DFT results

BiTeI (P3m1)
functional: HSE06 + spin-orbit coupling
σ/τ at zero doping and T = 300 K: 0.00042 ×10¹⁸ per Ω m s
σ/τ at zero doping and T = 600 K: 0.061 ×10¹⁸ per Ω m s
σ/τ at zero doping and T = 900 K: 0.43 ×10¹⁸ per Ω m s

rhombohedral CuAsO3 (R-3, no. 148)
functional: HSE06 + spin-orbit coupling
σ/τ at zero doping and T = 600 K: 0.011 ×10¹⁸ per Ω m s
σ/τ at zero doping and T = 900 K: 0.24 ×10¹⁸ per Ω m s

hexagonal SmCdGa (P-62m, no. 189)
functional: r2SCAN + spin-orbit coupling
remark: The undoped crystal's own electrons and holes change the coefficient by 10 μV/K or more up to 10²⁰ per cm³ at 300 K, up to 10²¹ at 600 K and up to 10²¹ at 900 K, and the second set's often at heavier doping and lower temperature too. Those values, of which some even have their sign reversed, hang on the overlap, and on giving electrons and holes the same relaxation time. r2SCAN can close a real gap. In the DFT code and without spin-orbit coupling, HSE06 gives these bands no gap
undoped conductivity σ along lattice vector a divided by scattering time τ at room temperature: 23 ×10¹⁸ per Ω m s
undoped conductivity σ along lattice vector a divided by scattering time τ at 600 K: 24 ×10¹⁸ per Ω m s
undoped conductivity σ along lattice vector a divided by scattering time τ at 900 K: 27 ×10¹⁸ per Ω m s
intrinsic electrical conductivity in the c direction divided by the relaxation time at room temperature: 93 ×10¹⁸ per Ω m s
intrinsic electrical conductivity in the c direction divided by the relaxation time at 600 K: 91 ×10¹⁸ per Ω m s
intrinsic electrical conductivity in the c direction divided by the relaxation time at 900 K: 94 ×10¹⁸ per Ω m s

Sn2P2Se6 (P21/c)
functional: r2SCAN + spin-orbit coupling
remark: The undoped crystal's own electrons and holes change the coefficient by 10 μV/K or more up to 10¹⁸ per cm³ at 900 K, and the second set's often at heavier doping and lower temperature too. Those values hang on the gap, and on giving electrons and holes the same relaxation time. r2SCAN usually makes a gap too narrow. HSE06 gives these bands a gap of 1.67 eV
σ/τ at zero doping and T = 900 K: 0.0032 ×10¹⁸ per Ω m s